Computed values

cubic Laves phase UMn2 | SevenNet-l3i5 (machine-learned potential) | unit cell volume (Z = 8) 351.3 Å³
HfWN2 (P-6m2) | DFT (PBEsol) | volume of the conventional unit cell (4 atoms) 42.54 Å³
Fe2Rh5Pd (I4/mmm) | DFT (r2SCAN) | cell volume V 218.1 Å³ | number of atoms in the cell 16 | volume per atom 13.63 Å³
Si3GeN4O2 (P1) | DFT (PBEsol) | cell volume 124.0 Å³ | number of formula units Z 1
In2GaAl2N5 (F222) | PET-MAD-S 1.6 (machine-learned potential) | cell volume 500.0 Å³ | number of formula units Z 4 | volume per atom 12.50 Å³
MgBeF4 (Cmcm) | r2SCAN0 | cell volume 265.9 Å³ | number of atoms in the cell 24
LiNiBr4 (I-4) | r2SCAN+rVV10 (remark: not the ground state; doubtful: it relaxed to a cell whose proportions differ from the given one's by over 8%) | unit cell volume (12 atoms) 341.5 Å³
RbCd2AsSe (I-4m2) | DFT (PBEsol) | unit cell volume (10 atoms) 325.0 Å³ | volume per atom 32.50 Å³
TaZrMo2P4 (Pmm2) | r2SCAN+SOC | cell volume V (8 atoms) 126.0 Å³ | volume per atom 15.75 Å³
Y2Sc3AlN6 (C2/m) | DFT (PBE) | unit cell volume 291.3 Å³ | number of formula units Z 2
Mg7Sn (Fm-3m) | DFT (PBEsol) | conventional cell volume 718.6 Å³ | number of atoms in the cell 32
Ca2PtZn (Amm2) | DFT (PBE) | volume of the unit cell (Z = 2) 198.8 Å³ | volume per atom 24.85 Å³
YAu2 (I4/mmm) | PET-OMATPES (a learned potential that was trained on r2SCAN), at its own relaxed structure and not DFT's | unit-cell volume 125.2 Å³ | number of formula units Z 2
Cd2Mg3ZnTe6 (P1) | DFT (r2SCAN) | unit cell volume (Z = 1) 400.0 Å³
MoGe (Pm-3m) | DFT (r2SCAN) | unit cell volume 29.98 Å³ | number of atoms in the cell 2
LuScV2O8 (I-4) | DFT (PBEsol) | volume of the unit cell 258.0 Å³ | number of atoms in the cell 24 | volume per atom 10.75 Å³